PET-OMat-S (machine-learned potential) gives TiNb$_{4}$ (C2/m) an incompressibility of 153 GPa.
r2SCAN+D3(BJ)-ATM predicts that Ba$_{3}$SiSe$_{3}$SO (Cm) has a ΔH$_{f}$ of -2.1 eV atom⁻¹.
DFT (PBEsol) gives In$_{3}$Al$_{2}$N$_{4}$As (R3m) a ΔH$_{f}$ of -0.3 eV atom⁻¹.
r2SCAN+rVV10 gives Rb$_{3}$YSc$_{2}$Te$_{6}$ (C2/m) an average net Bader charge per Rb atom of 0.77 e, an average net Bader charge per Y atom of 1.87 e, an average net Bader charge per Sc atom of 1.73 e and an average net Bader charge per Te atom of -1.27 e.